Computed values

Compound & Symmetry & Case & Method & Remark & Result & measured \\
\hline
cadmium metagermanate ilmenite & R-3 & - & r²SCAN & - & energy above the convex hull 12 meV per atom; atomisation energy per atom 4.33 eV/atom; calculated density 6.83 g/cm3 & CdGeO3 (diopside type, C2/c): density = 5.7 g/cm³ (direct density measurement) \\
tin tetrafluoride (SnF4) & I4_1/amd & - & r²SCAN & - & shear modulus μ 44.0 GPa; Young's modulus E 112 GPa; ν 0.27; calculated density 5.48 g/cm3; bulk modulus under hydrostatic loading 66.6 GPa; elastic anisotropy index Aᵁ 2.2 & SnF4 (tetragonal, I4/mmm): density = 4.78 g/cm³ \\
Ca2Ge7O16 & P-4b2 & (100) surface, ending in O over O and Ge, from the bulk band edges & r²SCAN & - & surface ionisation energy 8.13 eV & - \\
Sc10Al3Sb3 & P-62m & - & r²SCAN & - & average QTAIM atomic volume of Sc 14.5 Å^3; average QTAIM atomic volume of Al 34.0 Å^3; average QTAIM atomic volume of Sb 36.9 Å^3 & - \\
La2MgCu & P4/mmm & - & r²SCAN & - & C11 57.6 GPa; C12 40.3 GPa; C13 34.2 GPa; C33 46.8 GPa; C44 26.3 GPa; C66 22.0 GPa & - \\
NdB3O6 & C2/c & N on O's site, site 8f at 0.11 0.11 0.71 & r2SCAN with HSE06 band edges & - & zero-phonon line energy E_ZPL for capture of an electron by the defect with charge 0 4.73 eV; relaxation energy E_rel (electron capture, initial charge 0) 1.40 eV; average phonon energy for electron capture in charge state 0 96 meV; emission peak energy for radiative electron capture in charge state 0 3.33 eV; emission FWHM at 300 K for electron capture in charge state 0 0.88 eV & - \\
Tl(0001) on TiO2(110) (rutile type) & - & - & r2SCAN+rVV10 & - & equilibrium interface separation deq 2.19 Å & - \\
Sm(0001) (P6_3/mmc)/CaSe(100) (Fm-3m) stack & - & - & r2SCAN+rVV10 with HSE06 band edges & this method failed a lab check: a barrier's change between two metals on one substrate; 4f levels left out & n-type Schottky barrier 0.189 eV; p-type Schottky barrier 2.66 eV & - \\
BaPdIn3 & I4mm & - & r²SCAN & - & width of the energy range where the principal components of Re ε differ in sign 0.00 eV; average imaginary part of the interband relative permittivity (800–2500 nm) 33 & - \\
Y3Rh7Zn2 & R-3m & - & r²SCAN & - & worst-axis ρ0λ 33.7 ×10⁻¹⁶ Ω m² & - \\
NiCu15 & P-6m2 & - & r²SCAN & - & real permittivity ε′ at 633 nm -12; absorptive part ε2 of the complex permittivity for 633 nm light 14 & - \\
AgAlTe2 & I-42d & +1.6% biaxial strain in the (110) plane & GGA-PBEsol & doubtful & static dielectric constant 11.1 & - \\
MgGaAlO4 & P4_122 & at 300 K & r²SCAN & - & cubic anharmonic force as a percentage of the harmonic force at classical thermal displacements 14; 4ph percentage of the scattering rate of heat-carrying modes 2; percentage of κ_lat carried by phonon coherences 3 & - \\
CoAl5(BO3)6 & P21/c & - & r²SCAN & - & calculated density 3.83 g/cm3; decomposition energy (negative if stable) 12 meV per atom; atomisation energy per atom 6.48 eV/atom & - \\
NaAgSrBr4 & Imma & - & HSE & - & computed min. direct gap 4.20 eV; bandgap calculated with spin–orbit coupling (SOC) 4.14 eV & - \\
YScO4 & Cm & - & MACE-MPA-0 (machine-learned potential) & - & K0 164 GPa & - \\
BiInSe3 & Pnma & - & HSE & - & computed minimum direct band gap 2.111 eV & - \\
Ti3P2 & Pnma & - & r²SCAN & - & D(EF) 0.51 per eV per atom & - \\
rhombohedral dysprosium oxyfluoride & - & O_{F} & r2SCAN with HSE06 band edges & - & zero-phonon line energy E_ZPL for capture of an electron by the defect with charge 0 5.43 eV; relaxation energy E_rel (electron capture, initial charge 0) 1.37 eV; average phonon energy for electron capture in charge state 0 44 meV; lower-bound Huang-Rhys factor for capture of an electron by the defect with charge 0 31.4; classical energy barrier to non-radiative electron capture by the defect in charge state 0 3.00 eV; emission peak energy for radiative electron capture in charge state 0 4.06 eV & - \\
WV3S8 & P-6m2 & - & HISS & - & computed band-gap energy 0.00 eV & - \\
K2HgThI6 & R3 & - & r2SCAN+rVV10 & - & centroid of the occupied Th 5f PDOS (E_VBM = 0) -1.21 eV; per-atom electron population of the occupied I(5p) states 5.4; centroid of the occupied I 5p PDOS (E_VBM = 0) -1.54 eV & - \\
SnGe3O4 & P1 & +1.5% biaxial strain in the (001) plane & rVV10 & - & volume per atom 17.8 Å³/atom & - \\
3R-MoS2 & R3m & at 1 GPa & LDA & - & lowest zone-center optical phonon frequency (negative if imaginary) 293.7 1/cm & - \\
YSc4Ag5 & P4/mmm & - & r²SCAN & - & volume-normalized absorption cross section of a small nanosphere in water (400–700 nm) 29 μm²/μm³; volume-normalized absorption cross section of a small nanosphere in water (700–1350 nm) 9.7 μm²/μm³ & - \\